## tetragonal Sn$_{4}$Ga$_{3}$AuBa$_{2}$ (space group P-4m2, tetragonal)
r²SCAN results
density of states at the Fermi level with spin-orbit coupling: 0.31 per eV per atom

## tetragonal Ga$_{5}$FeSc (space group P4/mmm, tetragonal)
HSE06 results
lowest zone-center optical phonon frequency (negative if imaginary): 96.40 1/cm

## TeO$_{3}$(01-12) deposited on trigonal SiO$_{2}$(10-10)
r²SCAN+rVV10 results
minimum interfacial distance: 1.63 Å

## monoclinic V$_{3}$Mg$_{2}$O$_{8}$ (space group C2/m, monoclinic), -3% biaxial strain in the (001) plane
HSE06 results
a: 10.24 Å
cell parameter along the b axis: 5.534 Å
cell parameter along the c axis: 4.843 Å
D$_{calc}$: 4.227 g/cm³
average nearest-neighbor distance: 1.858 Å
shortest center-to-vertex distance in the V coordination polyhedron: 1.822 Å

## δ-AuSn (space group P63/mmc), Au and Sn on each other's sites, charge: 0
r²SCAN results
close anti-site pair energy: 1.08 eV

## monoclinic AsOF (space group P2$_{1}$, monoclinic)
r²SCAN+rVV10 results
upper-bound estimate of the polarization reversal barrier E$_{b}$: 351 meV atom⁻¹
ideal polarisation reversal field (upper limit): 88.5 MV/cm
excess energy of the non-polar reference phase over the polar crystal: 351 meV atom⁻¹

## LiSiBS4 (space group I-4)
r²SCAN results
calculated band gap: 3.46 eV

## orthorhombic CaCrO$_{4}$ (calcium chromate) (space group Cmcm, orthorhombic)
r²SCAN shifted to the HSE06 gap results
zero-frequency electronic refractive index: 1.95
electronic contribution to the dielectric constant: 3.82
refractive index at a wavelength of 589 nm: 2.03
Δn (long-wavelength limit): 0.047
589 nm birefringence: 0.050
Abbe number V$_{d}$: 18